Simulation summary

At the rev-vdW-DF2 level, La5C in R-3m shows a cell volume (hexagonal axes) of 591.2 Å³ and a number of atoms in the cell of 18.

At the rev-vdW-DF2 level, TiMnTe8 in P422 shows a conventional cell volume of 286.5 Å³ and a number of atoms in the cell of 10.

At the DFT-PBE level, LaLuAl2O6 in P4/mmm shows a unit cell volume (Z = 1) of 105.7 Å³.

At the DFT-PBEsol level, Re5IrAl7 in I4mm shows a cell volume of 364.0 Å³ and a number of formula units Z of 2.

According to DFT-PBE, AgAlSSe in R3m has a unit cell volume (hexagonal axes) of 289.4 Å³ and a number of atoms in the cell of 12.

At the DFT-PBEsol level, SiSn in R-3m shows a volume of the unit cell (hexagonal axes) of 638.7 Å³, a number of formula units Z of 12 and a volume per atom of 26.61 Å³.

According to PET-OMat-S (machine-learned potential), ZrCr2MoN4 in P3m1 (remark: not the ground state) has a cell volume V of 79.61 Å³ and a number of formula units Z of 1.

According to DFT (LDA), SrMg2Bi2 in P-3m1 has a unit cell volume (5 atoms) of 152.8 Å³.

According to DFT-PBEsol, RuRh2 in P-3m1 has a unit cell volume (Z = 2) of 80.82 Å³ and a volume per atom of 13.47 Å³.

At the DFT-r2SCAN level, UNbB4 in P6/mmm shows a unit cell volume (6 atoms) of 61.02 Å³.

At the PET-OMat-S (machine-learned potential) level, L10 FeAu shows a cell volume (Z = 1) of 30.33 Å³ and a volume per atom of 15.17 Å³.

At the DFT-PBEsol level, CoH in Fm-3m shows a conventional cell volume (Z = 4) of 49.04 Å³.

At the DFT-r2SCAN level, Cs3Rb2CuBiSb in R3m shows a cell volume (hexagonal axes, 24 atoms) of 1040 Å³ and a volume per atom of 43.35 Å³.

According to DFT-PBE, LaAg2Al3 in P6/mmm has a cell volume V of 121.7 Å³ and a number of formula units Z of 1.

According to PET-OMat-S (machine-learned potential), Ge3C in R3m has a unit cell volume (hexagonal axes, 12 atoms) of 211.5 Å³.

At the DFT-r2SCAN level, Mn13Fe3 in P4/mmm shows a cell volume V of 212.0 Å³ and a number of formula units Z of 1.

According to rev-vdW-DF2, Ge2SeS in R3m has a unit cell volume (hexagonal axes) of 261.8 Å³, a number of formula units Z of 3 and a volume per atom of 21.82 Å³.

At the PET-OMAD-S (machine-learned potential) level, Rb2BaMgSb2 in P-4m2 shows a unit-cell volume of 244.4 Å³, a number of atoms in the cell of 6 and a volume per atom of 40.73 Å³.

At the DFT (LDA) level, Si5Sn in P3m1 shows a cell volume (6 atoms) of 129.2 Å³ and a volume per atom of 21.53 Å³.

According to MACE-MPA-0 (machine-learned potential), SrLaIr4Ge4 in Cmmm has a unit cell volume of 384.8 Å³ and a number of atoms in the cell of 20.

At the r2SCAN+rVV10 level, Tl2BaGeTe4 in I-42m shows a unit-cell volume (Z = 2) of 548.0 Å³.

According to DFT-r2SCAN, CsMg2Hg2As3 in Pmmm has a unit-cell volume of 219.4 Å³, a number of atoms in the cell of 8 and a volume per atom of 27.42 Å³.

At the revPBE level, RuNiGa2 in P4/mmm shows a cell volume V (4 atoms) of 54.45 Å³.

According to DFT-r2SCAN, Ba2Sc2O5 in Ima2 has a unit-cell volume (36 atoms) of 586.8 Å³.

According to DFT-PBEsol, Ba2ZrTiO6 in P4/mmm has a cell volume of 136.4 Å³, a number of atoms in the cell of 10 and a volume per atom of 13.64 Å³.

At the DFT-r2SCAN level, Ti2CoRh in P4/mmm shows a unit-cell volume of 56.20 Å³ and a number of formula units Z of 1.

According to DFT (LDA), HfSe2 in P63/mmc has a unit cell volume (6 atoms) of 139.8 Å³.

According to rSCAN, vacancy-ordered double perovskite Rb2TeBr6 has a cell volume of 1274 Å³ and a number of formula units Z of 4.

At the DFT-r2SCAN level, ScPt2Ga in Cmcm shows a cell volume (Z = 4) of 264.8 Å³ and a volume per atom of 16.55 Å³.

At the DFT-r2SCAN level, Ba5Au2Sb in I4/mcm shows a unit cell volume (32 atoms) of 1241 Å³ and a volume per atom of 38.79 Å³.

At the PET-OMAD-S (machine-learned potential) level, Hf2CuSi4 in Cmcm shows a volume of the unit cell of 427.9 Å³ and a number of formula units Z of 4.

According to r2SCAN+rVV10, Ca3AuI5 in P-3m1 has a volume of the unit cell of 676.1 Å³ and a number of atoms in the cell of 18.